{"compound": "ordered AgGaSe₀.₅S₁.₅", "space_group": "C2", "system": "gallium-site beryllium", "method": "r2SCAN, against HSE06's band edges", "defect's donor level, below the conduction-band bottom [eV]": 1.95, "defect's acceptor level, above the valence-band top [eV]": 0.08, "defect's deepest level, from the nearer band edge [eV]": 0.08}
{"compound": "α-Bi₂Mo₃O₁₂", "system": "interstitial lithium atom", "method": "r2SCAN, against HSE06's band edges", "defect's donor level, below the conduction-band bottom [eV]": 0.79, "defect's deepest level, from the nearer band edge [eV]": 0.79}
{"compound": "β-InSe", "space_group": "P6₃/mmc", "system": "interstitial palladium atom", "method": "r2SCAN+rVV10, against HSE06's band edges", "defect's donor level, below the conduction-band bottom [eV]": 1.16, "defect's deepest level, from the nearer band edge [eV]": 0.05}
{"compound": "chalcopyrite AgAlTe₂", "system": "interstitial hydrogen atom", "method": "r2SCAN, against HSE06's band edges", "defect's donor level, below the conduction-band bottom [eV]": 1.19, "defect's deepest level, from the nearer band edge [eV]": 0.88, "defect's acceptor level, above the valence-band top [eV]": 0.88, "formation energy of interstitial H⁺ at the valence-band top [eV]": 1.05}
{"compound": "As₂Te₂S", "space_group": "R3̄m", "system": "interstitial phosphorus atom", "method": "r2SCAN+rVV10, against HSE06's band edges", "remark": "relaxed again to a volume 8% larger than its try's", "defect's donor level, below the conduction-band bottom [eV]": 0.48, "defect's acceptor level, above the valence-band top [eV]": 0.53, "defect's deepest level, from the nearer band edge [eV]": 0.48}
{"compound": "Sc₂MoO₆", "space_group": "P2/c", "system": "interstitial fluorine atom", "method": "r2SCAN, against HSE06's band edges", "defect's donor level, below the conduction-band bottom [eV]": 1.65, "defect's acceptor level, above the valence-band top [eV]": 2.21, "defect's deepest level, from the nearer band edge [eV]": 1.65}
{"compound": "LiNb₃O₈", "space_group": "P2₁/c", "system": "niobium-site ruthenium", "method": "r2SCAN, against HSE06's band edges", "defect's donor level, below the conduction-band bottom [eV]": 3.07, "defect's acceptor level, above the valence-band top [eV]": 2.81, "defect's deepest level, from the nearer band edge [eV]": 1.82, "peak of the defect's emission [eV]": 2.19, "defect's classical barrier to capture [eV]": 1.94}
{"compound": "Cu₂ZnGeTe₃S", "space_group": "Cm", "system": "interstitial magnesium atom", "method": "r2SCAN+rVV10, against HSE06's band edges", "defect's donor level, below the conduction-band bottom [eV]": 0.10, "defect's deepest level, from the nearer band edge [eV]": 0.24}